DFT results

Crystal & Space group & System & Method & Longest distance from Cl to its first shell of neighbours [Å] & Strain normal to the (001) plane [%] \\
\hline
PtCl3I & C2/m & +2.4% biaxial strain in the (001) plane & rVV10 & 2.484 & -3.768 \\